First-principles data

Sn2Ni2Sr in Fddd
functional: r2SCAN
volume of the conventional unit cell (40 atoms): 868.8 Å³
volume per atom: 21.72 Å³

BaSrCdP2 in Cmc21
functional: LDA
volume of the conventional unit cell: 539.3 Å³
number of formula units Z: 4

Al2RhRu2Mo in P4mm
functional: PET-OMat-S (machine-learned potential)
volume of the conventional unit cell: 83.76 Å³
number of atoms in the cell: 6

TlLi3O2 in C2/m
functional: r2SCANh
volume of the conventional unit cell: 299.0 Å³
number of formula units Z: 4
volume per atom: 12.46 Å³

AuLuGe in P63mc
functional: rev-vdW-DF2
volume of the conventional unit cell: 120.2 Å³
number of atoms in the cell: 6
volume per atom: 20.03 Å³

P in Cmce
functional: PBE+D4
volume of the conventional unit cell: 141.3 Å³
number of atoms in the cell: 8

Cd2STe in R3m
functional: r2SCAN
volume of the conventional unit cell (hexagonal axes): 721.4 Å³
number of atoms in the cell: 24

Mn2SiSe4 in Cmmm
functional: r2SCAN
volume of the conventional unit cell: 300.8 Å³
number of formula units Z: 2

SnZn2GeS6 in R3
functional: PBE+D3(BJ)
volume of the conventional unit cell (hexagonal axes): 570.9 Å³
number of atoms in the cell: 30
volume per atom: 19.03 Å³

Cd2SrCl6 in C2/m
functional: HSE06
volume of the conventional unit cell (Z = 2): 527.7 Å³

Ga2PtCaO5 in Pnma
functional: r2SCAN
volume of the conventional unit cell: 435.2 Å³
number of formula units Z: 4

Au4Pd2La in I4/mmm
functional: r2SCAN
volume of the conventional unit cell: 268.4 Å³
number of atoms in the cell: 14
volume per atom: 19.17 Å³

Pd2Bi in I4/mmm
functional: r2SCAN
volume of the conventional unit cell: 111.5 Å³
number of atoms in the cell: 6

Ag3Rb2CsAs2 in R-3m
functional: HSE06
volume of the conventional unit cell (hexagonal axes): 762.5 Å³
number of atoms in the cell: 24

Ti8C5 in R-3m
functional: LDA
volume of the conventional unit cell (hexagonal axes): 458.5 Å³
number of atoms in the cell: 39

Nb2ZrTi3N6 in P3m1
functional: r2SCAN
volume of the conventional unit cell (12 atoms): 124.3 Å³

B2 RuTi
functional: r2SCAN
volume of the conventional unit cell: 28.95 Å³
number of atoms in the cell: 2

antifluorite lithium telluride
functional: PBEsol
volume of the conventional unit cell (Z = 4): 268.0 Å³

Fe2YLaCSi2 in Cm
functional: PET-OMat-S (machine-learned potential)
volume of the conventional unit cell: 231.0 Å³
number of formula units Z: 2

Zr2Ti2SeS7 in Cm
functional: r2SCAN+D3(BJ)
volume of the conventional unit cell: 510.3 Å³
number of formula units Z: 2
volume per atom: 21.26 Å³

Bi2MgEuBa in Cmc21
functional: r2SCAN+rVV10
volume of the conventional unit cell (20 atoms): 713.2 Å³

Hf2NO in R-3m
functional: PBEsol
volume of the conventional unit cell (hexagonal axes): 138.2 Å³
number of atoms in the cell: 12

PtNaKSiTe4 in I4/mcm
functional: r2SCAN+rVV10
volume of the conventional unit cell (Z = 4): 940.8 Å³

C14H13ClCuN2O6 in P-1
functional: r2SCAN+rVV10
volume of the conventional unit cell: 709.7 Å³
number of atoms in the cell: 74